Calculated properties

| Crystal | Space group | Method | Result |
|---|---|---|---|
| cobalt indium telluride CoIn2Te4 | #156 | DFT-HSE06 | calculated band gap 0.83 eV |
| Ag2GeF7 | C2/c | DFT-r2SCAN | net magnetic moment 0.00 μB/atom |